First-principles data

Compound; Space group; Case; Method; Remark; Result; expt.
Bi2TeS2; R3m; -; HSE06 + SOC; -; "smallest principal electron effective mass 0.18 m_e; electron effective mass along the heaviest direction 0.52 m_e; me* (DOS) 0.28 m_e; CB effective density of states at 300 K 3.7e+18 cm^-3; valence-band hole effective mass 0.58 m_e; hole effective mass along the lightest direction 0.48 m_e"; -
SnBa2Br; #12; -; r2SCAN+rVV10; -; "main component Vzz of the EFG tensor at Sn 20.5 ×10²¹ V/m²; EFG asymmetry (Sn) 0.51; main component Vzz of the EFG tensor at Br -1.88 ×10²¹ V/m²; EFG asymmetry (Br) 0.54; Br quadrupolar coupling magnitude 14.0 MHz; max. NQR freq. (Br) 7.33 MHz"; -
Zr3GeO8; #47; -; r²SCAN; -; formation energy -3.13 eV/atom; -
TiIr; Cmmm; -; HISS; -; calculated band gap Eg 0.00 eV; TiIr (phase not stated): band gap 0 eV (a metal, no gap)
AlZnMg6; #187; -; r²SCAN; -; "ħω_p (intraband, unscreened) 6.14 eV; lowest bare plasma energy over all polarisations 5.99 eV; lowest plasmon excitation energy 11.81 eV; localized surface plasmon resonance quality factor −ε1/ε2 at 633 nm 1.9; solar absorptance of an opaque sample 14 %; daylight transmission at 10 nm thickness 17 %"; -
Cu2MgSr2; #71; -; r²SCAN; -; cell volume per atom 26.5 Å^3/atom; -
Sn2AgCuSr; #119; 119Sn Mössbauer resonance; r²SCAN; -; "isomer shift at Sn nuclei (CaSnO3 or SnO2 standard) 1.91 mm/s; tin quadrupole splitting Δ -0.75 mm/s; main component Vzz of the EFG tensor at Sn 9.09 ×10²¹ V/m²; EFG asymmetry (Sn) 0.10"; -
monoclinic SiAs; -; temperature: 600 K; r2SCAN+rVV10; -; "cubic anharmonic force as a percentage of the harmonic force at classical thermal displacements 20; four-phonon scattering as a percentage of all scattering of heat-carrying phonons 12; off-diagonal contribution to lattice thermal conductivity in percent 1"; -
WMo3Se8; P-6m2; +1.5% uniaxial strain along [11-20]; PET-OMAD-S+D3(BJ) (machine-learned potential); -; frequency of the lowest Γ-point optical mode (negative values denote imaginary frequencies) 21.35 cm-1; -
GaYLa2O; #123; -; r²SCAN; -; "real part of the dielectric function at 633 nm -8.7; imaginary permittivity ε″ at 633 nm 19"; -
CrBi2TlO6; #146; -; r2SCAN+U; -; "absolute local spin moment on Cr including SOC 2.45 μB; total spin magnetic moment with spin-orbit coupling 2.99 μB per formula unit"; -
K2SO4; Pnma; -; r²SCAN; -; B0 34 GPa; -
AuPt4Ba2Ge3; #115; -; r²SCAN; -; "minimum Pt–Ge interatomic distance 2.49 Å; minimum Pt–Au interatomic distance 2.70 Å; minimum Ba–Au interatomic distance 3.39 Å"; -
Cr2Eu2O7; #12; -; HSE; -; "largest sphere-integrated Eu moment magnitude 5.94 μB; largest sphere-integrated Cr moment magnitude 1.48 μB"; -
stage-1 RbC8; -; -; r²SCAN; -; "imaginary part of the dielectric constant due to interband transitions at 3 eV 0.34; imaginary part of the dielectric constant due to interband transitions at 5 eV 2.2"; -
AuNiTe; #216; -; PET-OMat-S (machine-learned potential); -; B0 97 GPa; -
Zn3Hg2Se4Te; #160; -; MACE-MPA-0+D3(BJ) (machine-learned potential); -; formation energy -0.40 eV/atom; -
zinc-blende SiGe; #216; -; GGA-PBEsol; -; cell volume per atom 21.2 Å^3/atom; -
Zn3MgY4; #47; -; r²SCAN; -; formation energy -0.30 eV/atom; -
In4Rh2LaSr; #38; -; r²SCAN; -; "R(450 nm) 49 %; R(550 nm) 47 %; R(633 nm) 49 %; R(650 nm) 50 %"; -
ZnYCa2; #99; -; r²SCAN; -; "d ln μ/d ln V of the magnetic moment μ 0.74; inverse volume compressibility 29.5 GPa"; -
Mg4ZnSe5; R3m; Pr on Zn's site; r2SCAN+rVV10 with HSE06 band edges; further charges may be stable; "non-4f unpaired-electron count for net charge +1 0.00; non-4f unpaired-electron count for net charge 0 1"; -
NpIn2NaBr6; #146; -; r2SCAN+U; -; "Bader volume averaged over Na sites 9.9 Å³; Bader volume averaged over In sites 35.2 Å³; Bader volume averaged over Np sites 22.2 Å³; Bader volume averaged over Br sites 42.6 Å³"; -
interface of In0.5625Al0.4375As0.375Sb0.625 with In0.875Al0.125As0.5Sb0.5 grown on GaSb(001); -; -; HSE06 + SOC; -; "Ec(In0.875Al0.125As0.5Sb0.5) - Ec(In0.5625Al0.4375As0.375Sb0.625) -0.461 eV; Ev(In0.5625Al0.4375As0.375Sb0.625) - Ev(In0.875Al0.125As0.5Sb0.5) -0.092 eV; calculated bandgap of In0.5625Al0.4375As0.375Sb0.625 0.865 eV; calculated bandgap of In0.875Al0.125As0.5Sb0.5 0.312 eV"; -
Mg2AuAl3; P63/mmc; -; r²SCAN; -; ρλ product along the least favorable axis 28.0 ×10⁻¹⁶ Ω m²; -
PtPdRhNi; #119; -; r²SCAN; -; EFG asymmetry (Pd) 0.00; -
ScYNa2S4; #10; -; GGA-PBEsol; -; "transverse sound velocity vt of the polycrystalline aggregate 3.325 km s⁻¹; elastic-constant Debye temperature TD 398.2 K"; -
δ-GaSe; #186; -; r2SCAN+rVV10; -; "occupation n_4s per Ga atom 1.1; occupied Ga 4s band centre relative to the VBM -6.89 eV; occupation n_4p per Ga atom 1.8; occupation n_4p per Se atom 4.4; occupied Se 4p band centre relative to the VBM -3.30 eV"; -
SrGe2F6; #12; -; r2SCAN and r2SCAN+rVV10; -; highest longitudinal-optic (LO) polar mode frequency 591 cm-1; -
InFeBa2O6; #123; -; r2SCAN+U; -; "wavelength of the reflectance dip 700 nm; reflectivity at the bottom of the spectral dip 16 %"; -
TiTl2Cl6; #225; -; r2SCAN+rVV10; -; "mean onsite force constant of the thallium atoms 16 N/m; mean onsite force constant of the titanium atoms 198 N/m; mean onsite force constant of the chlorine atoms 74 N/m"; -
GaSc2O; #194; -; r²SCAN; -; cell volume per atom 15.3 Å^3/atom; -